Simulation summary

1. L12 Mn3Ge [Pm-3m], (110) surface: DFT (r2SCAN) work function Φ 4.01 eV
2. ScZrOs2(110) slab [No. 225]: DFT (r2SCAN) work function Φ 4.28 eV
3. PdAl2(110) slab [No. 225]: DFT (r2SCAN) work function Φ 4.53 eV
4. Mg3ZnIn2(001) slab [No. 123], top layer Mg, then Zn: DFT (r2SCAN) work function Φ 3.36 eV
5. AlNb3O6(0001) slab [No. 182]: DFT (r2SCAN) work function Φ 4.91 eV
6. Ti3PdNi2(101) slab [No. 123], t_film = 10.8 Å: HSEsol work function Φ 4.14 eV
7. La5Sn3 [P63/mcm], (10-10) surface, ending in La over La and Sn: DFT (r2SCAN) work function Φ 2.76 eV
8. La2PtSi2(010) slab [No. 12], t_film = 4.3 Å: hybrid DFT (HSE06) work function Φ 2.42 eV
9. Ta3W4Cr [P4/mmm], (110) surface, 11.1 Å film: SOGGA work function Φ 4.76 eV
10. Y2MgNi2(100) slab [No. 127], without spin polarization: DFT (r2SCAN) work function Φ 3.44 eV
11. Hf6AlN(11-20) slab [No. 148], t_film = 4.1 Å: mBEEF work function Φ 3.59 eV
12. RuRh4Al5(110) slab [No. 123], top layer RuRh4Al5, then RuRh4Al5: DFT (r2SCAN) work function Φ 4.83 eV
13. HfRhSi(100) slab [No. 62], t_film = 12.9 Å: DFT (LDA) work function Φ 3.45 eV
14. CsK2(10-11) slab [No. 194], top layer Cs, then K: DFT (r2SCAN) work function Φ 2.09 eV
15. CaRh3B2(20-21) slab [No. 191]: DFT (r2SCAN) work function Φ 3.64 eV
16. MnPd4(001) slab [No. 87], t_film = 3.9 Å: hybrid DFT (HSE06) (remark: not the ground state) work function Φ 4.66 eV
17. WFe2Ni [I-4m2], (100) surface, 3.6 Å film: hybrid DFT (HSE06) work function Φ 4.44 eV
18. Au4AgSn, (010)-oriented film, ~13 Å thick, indexed on the ordered crystal's axes, outermost Au replaced by In: sX-LDA work function Φ 3.98 eV
19. SmAuGe(0001) slab [No. 186], top layer a half layer of Sm, then Au: DFT (r2SCAN) work function Φ 2.22 eV
20. magnetite (Fe3O4) [No. 227], (110) slab, top layer a half layer of FeO2, then Fe2O2: DFT (r2SCAN) work function Φ 4.96 eV [expt.: Fe3O4 (magnetite, Fd-3m): work function = 5.2 eV (approximate value)]
21. SrRh3Sb2(201) slab [No. 12]: DFT (r2SCAN) work function Φ 2.84 eV
22. CaWB3 [P21/m], (10-1) surface, ending in WB over B: DFT (r2SCAN) work function Φ 4.85 eV
23. ErNi2Si2 [I4/mmm], (105) surface, no spin: DFT (r2SCAN) work function Φ 3.99 eV
24. Ca7In3O2(001) slab [No. 65], top layer Ca2In3, then Ca5O2: DFT (r2SCAN) work function Φ 3.42 eV
25. ScTi2N3(010) slab [No. 71]: DFT (r2SCAN) work function Φ 2.46 eV
26. SrAu2Si2(001) slab [No. 139], top layer Sr, then Si: DFT (r2SCAN) work function Φ 2.29 eV
27. Pd2In3(10-10) slab [No. 164], top layer PdIn, then PdIn: DFT (r2SCAN) work function Φ 4.21 eV
28. Sn5Te6(10-11) slab [No. 166], top layer Te, then Sn, Te and Sn: r2SCAN+rVV10 work function Φ 4.74 eV
29. 6H-BaFeO3 [P63/mmc], (10-11) surface, ending in Ba2O5 over O: DFT (r2SCAN) work function Φ 4.31 eV
30. NdCo2B2(001) slab [No. 139], top layer Nd, then B: DFT (r2SCAN) work function Φ 3.08 eV
31. NbS2(01-18) slab [No. 166], top layer S (out of NbS2), then NbS (out of NbS2) and NbS2: r2SCAN+rVV10 work function Φ 5.56 eV
32. HfGe2BiO8(100) slab [No. 119], t_film = 3.4 Å: mBEEF (remark: doubtful) work function Φ 7.44 eV